Within r2SCAN+rVV10, MgZn3O4 (space group I-42m) is found to have a unit cell volume (16 atoms) of 187.8 Å³.
CdSbO2F (space group P21/m) was studied in r2SCAN+D3(BJ), where its unit cell volume equals 153.0 Å³ and its number of formula units Z equals 2.
LiBH$_{4}$ (space group R3m) was studied in DFT-PBE, where its volume of the unit cell (hexagonal axes) equals 158.2 Å³, its number of atoms in the cell equals 18 and its volume per atom equals 8.790 Å³.
Within DFT-r2SCAN, Sr4Pd3Ag (space group Pmm2) is found to have a unit cell volume of 225.5 Å³ and a number of formula units Z of 1.
Ge$_{2}$S$_{3}$ (space group Pnma) was studied in r2SCAN+rVV10, where its unit cell volume equals 414.0 Å³, its number of atoms in the cell equals 20 and its volume per atom equals 20.70 Å³.
AuSnSb (space group F$\bar{4}$3m) was studied in AM05, where its unit cell volume equals 304.5 Å³, its number of formula units Z equals 4 and its volume per atom equals 25.38 Å³.
Hf$_{3}$Zr$_{6}$Ti$_{3}$Fe$_{2}$Se$_{4}$ (space group P31m) was studied in r2SCAN+rVV10, where its unit cell volume equals 327.0 Å³ and its number of atoms in the cell equals 18.
VNiSi (space group P6$_{3}$/mmc) was studied in DFT-r2SCAN, where its unit cell volume equals 70.85 Å³ and its number of atoms in the cell equals 6.
Within PET-OMat-S (machine-learned potential), Sc$_{3}$As$_{2}$Se (space group P$\bar{3}$m1) is found to have a cell volume of 124.2 Å³ and a number of formula units Z of 1.
YSc$_{2}$InP (space group P4/mmm) was studied in r2SCAN+D3(BJ)-ATM, where its unit cell volume equals 124.2 Å³ and its number of atoms in the cell equals 5.
Within SevenNet-l3i5 (machine-learned potential), Co$_{3}$RuNi$_{4}$Si$_{4}$ (space group Cc) (remark: doubtful: it relaxed to a cell whose proportions differ from the given one's by over 8%) is found to have a conventional cell volume of 549.0 Å³, a number of formula units Z of 4 and a volume per atom of 11.44 Å³.
Li$_{3}$Cd$_{6}$In$_{3}$Te$_{4}$Se$_{8}$ (space group P$\bar{4}$) was studied in r2SCAN+rVV10, where its volume of the unit cell (Z = 1) equals 700.8 Å³.